DFT results

SevenNet-0+D3(BJ) (machine-learned potential) predicts that hexagonal LaLuO3 [P63/mmc] has a mean atomic volume of 16 Å³/atom.
G0W0 from r2SCAN, with r2SCAN's spin-orbit correction predicts that BaCu2Te2 [Pnma] (light: sun, lifetime: 1, gap: G0W0, bands: semilocal) has a calculated band-gap energy (Eg) in the PV cell of 0.94 eV.
r2SCAN+rVV10 gives Bi2CdS4 [C2/m] an elastic stiffness constant C46 of -2.4 GPa.
r2SCAN with HSE06 band edges gives a F atom occupying an O lattice site in trigonal ScAlTeO6 [P-31c] (remark: further charges may be stable) a (+/−) CTL above the VBM of 3.60 eV and a (+/−) CTL below the CBM of 1.69 eV.
r2SCAN+U gives trigonal CrTiAsO6 [P-31c] a Curie–Weiss temperature of -23 K.
r2SCAN+rVV10 predicts that monoclinic ordered Ba0.5Sr0.5Sb2 [Pm] has a nearest-neighbour spacing d(Sb–Sb) of 2.90 Å, a minimum strontium–antimony bond distance d_min of 3.42 Å and a minimum barium–antimony bond distance d_min of 3.52 Å.
DFT-r2SCAN predicts that tetragonal CaIr2Al2 [P4/nmm] has a minimum iridium–aluminum bond distance d_min of 2.45 Å and a minimum calcium–iridium bond distance d_min of 3.20 Å.
r2SCAN+rVV10 with HSE06 band edges predicts that the As vacancy in rhombohedral ZnInAsTe [R3m] (remark: further charges may be stable) has a zero-phonon line energy E_ZPL for capture of an electron by the defect with charge 0 of 0.61 eV, a structural relaxation energy after a defect of charge 0 captures an electron of 0.21 eV, a mean energy of the phonons coupled to electron capture by a center of charge 0 of 15 meV, a lower bound to the Huang-Rhys S factor for electron capture at a centre in charge state 0 of 14.7, a classical barrier for nonradiative electron capture in the 0 charge state of 0.19 eV and an emission peak energy for radiative electron capture in charge state 0 of 0.40 eV.
DFT-r2SCAN gives Cu2HgSnS2Te2 [Fmm2] a density of states N(E) averaged over approximately EF ± 0.4 eV of 0.149 states/eV per atom.
r2SCAN+rVV10 gives rhombohedral GeS2 [R-3m] an incompressibility of 22 GPa. Measurements on GeS2 (amorphous) find a bulk modulus of 13.5 GPa.
DFT-r2SCAN gives ZrTiCo2 [Cmcm] an average Bader charge of Zr of 1.37 e, an average Bader charge of Ti of 1.29 e and an average Bader charge of Co of -1.33 e.
DFT-r2SCAN gives hexagonal CaAl9ZrO15(BO3) [P63/m] a ΔE(VB1–VB2) of 0.00 eV.
DFT-r2SCAN predicts that orthorhombic Ag3Sn6As [Pmc21] has a formation energy from the elements of 0.1 eV atom⁻¹.
r2SCAN+U predicts that monoclinic ZnFe2Sb2O8(OH)2 [P21/c] has a shear modulus μ of 36 GPa and an elastic modulus (E) of 92 GPa.
DFT-r2SCAN gives Rb2Mg2H4ClF [I4/mmm] a formation energy from the elements of -1.1 eV atom⁻¹.
r2SCAN+rVV10 with HSE06 band edges predicts that P4/mbm RbAlF4(100) on I-42d CuGaS2(101) has a valence band offset (RbAlF4 relative to CuGaS2) of -4.90 eV and a conduction band offset (RbAlF4 relative to CuGaS2) of 2.58 eV.
r2SCAN with HSE06 band edges gives Mo3In on amorphous SiO2 (remark: a learned potential made the glass; doubtful) a hole Schottky barrier of 5.023 eV.
DFT-HSE06 predicts that hexagonal BaPdO3 [P63mc] has a calculated bandgap energy of 3.3 eV.
DFT-PBEsol predicts that rhombohedral PdGeF6 [R-3m] (remark: doubtful) has a mh* (harmonic average over directions) of 3.181 m_0.
DFT-r2SCAN predicts that monoclinic Ba3Mg2Ag4 [C2/m] has a volume-specific absorption cross-section σ_abs/V of a small sphere in H₂O (400–700 nm) of 41 μm²/μm³ and a volume-specific absorption cross-section σ_abs/V of a small sphere in H₂O (700–1350 nm) of 5.6 μm²/μm³.
r2SCAN+rVV10 gives amorphous Si-Sr-O (cation ratio Si:Sr = 60:40) (remark: a learned potential made the glass; this method failed its lab check; its conductivities tend to be low) an Allen-Feldman thermal conductivity at 600 K of 0.710 W/m·K.
DFT-r2SCAN predicts that monoclinic Ba2Sr(BO3)2 [C2/m] (temp. 300 K) has an a-axis κph within one 100 nm crystallite of 1.9 W/m·K, a b-axis κph within one 100 nm crystallite of 1.4 W/m·K and a c-axis lattice thermal conductivity of a single 100 nm grain of 1.3 W/m·K.
r2SCAN with HSE06 band edges gives hafnium oxide with a TiY overlayer (remark: a learned potential made the glass; doubtful) a hole Schottky barrier of 4.57 eV.
DFT-HSE06 predicts that monoclinic Ba2LaPaS6 [P21/c] has a calculated minimum direct band gap of 3.24 eV, a calculated band gap with SOC of 3.06 eV and a calculated spin-orbit-corrected direct band-gap energy of 3.10 eV.